First-principles data

According to derived from a search for surface states (r²SCAN), SrLa2Sc2O7 (I4/mmm) (remark: may differ on a face or cut of like energy) has a fraction of the bulk semilocal band gap retained at the surface of 96 %.
At the derived from a search for surface states (r²SCAN) level, SiO₅S (C2/c) shows a fraction of the bulk semilocal band gap retained at the surface of 92 %.